Computed values

## Ba₂PdSi (R3m, rhombohedral)
r2SCAN+rVV10 results
ΔH_f: -0.58 eV per atom

## Pd₂AuGaO₅ (P2₁/m, monoclinic)
DFT-r2SCAN results
ΔH_f: -0.86 eV per atom

## Zn₂CdGe₃As₆ (C2, monoclinic)
r2SCAN-L results
remark: doubtful: it includes the strain energy of another functional's geometry
ΔH_f: -0.13 eV per atom

## Cs₂SeI₄ (I4/mmm, tetragonal)
DFT (LDA) results
ΔH_f: -1.20 eV per atom

## Cu₆ZnSn (P-6m2, hexagonal)
DFT-r2SCAN results
ΔH_f: 0.00 eV per atom

## NiRh4ZnGa2 (P4/mmm)
DFT-r2SCAN results
ΔH_f: -0.54 eV per atom

## YTh₃ (Pm-3m, cubic)
r2SCAN+rVV10 results
ΔH_f: 0.07 eV per atom

## MgVNi₆ (P4/mmm, tetragonal)
DFT-r2SCAN results
ΔH_f: -0.17 eV per atom

## SrAg₂Te₂ (I4/mmm, tetragonal)
DFT (LDA) results
ΔH_f: -0.66 eV per atom

## AlCr₃VSe₈ (R3m, rhombohedral)
DFT-r2SCAN results
ΔH_f: -0.87 eV per atom

## Nb₉Pt₄Ga (I4/mcm, tetragonal)
DFT-r2SCAN results
ΔH_f: -0.52 eV per atom

## Ir₂ZnAl (P4₂/mmc, tetragonal)
DFT-HSE06 results
remark: doubtful: it includes the strain energy of another functional's geometry
ΔH_f: -0.78 eV per atom

## half-Heusler ZrIrAs (F-43m, cubic)
SCAN results
ΔH_f: -1.17 eV per atom

## LaIr₃B (Pm-3m, cubic)
mBEEF results
remark: doubtful: it includes the strain energy of another functional's geometry
ΔH_f: -0.40 eV per atom

## SrNiUSe3 (Cmcm)
DFT-r2SCAN results
ΔH_f: -1.54 eV per atom

## Cs₄AuBrF₂ (I4/mmm, tetragonal)
r2SCAN+rVV10 results
ΔH_f: -1.94 eV per atom

## LaV₃O₆ (P4₂, tetragonal)
r2SCAN+U results
ΔH_f: -2.83 eV per atom

## TiTa2Mo (Immm)
r2SCAN+rVV10 results
ΔH_f: -0.06 eV per atom

## Zr₂InN MAX phase
DFT (LDA) results
ΔH_f: -1.33 eV per atom

## Cs₄K₃BaCl₈ (R-3m, rhombohedral)
r2SCAN+rVV10 results
ΔH_f: -2.24 eV per atom

## thallium bismuth sulfide (TlBiS₂) (R-3m, rhombohedral)
OFR2 results
ΔH_f: -0.46 eV per atom

## Nd₇B₈C₈TeSeS₃ (P1, triclinic)
r2SCAN+rVV10 results
ΔH_f: -1.01 eV per atom

## Hf₂ReB₂ (P4/mbm, tetragonal)
DFT-PBEsol results
ΔH_f: -0.79 eV per atom

## Pd3WSSe4 (P3m1)
PET-MAD-S 1.6 (machine-learned potential) results
remark: doubtful: it includes the strain energy of another functional's geometry
ΔH_f: 0.02 eV per atom